Calculated properties

r2SCAN meta-GGA predicts that orthorhombic Na2NpO5Rb [Immm] has a distance to the convex hull of 35 meV per atom, a cohesive energy (E_coh) of 4.77 eV atom⁻¹, a crystallographic density D_x of 5.21 g/cc and a SOC-corrected formation energy of -2.422 eV atom⁻¹.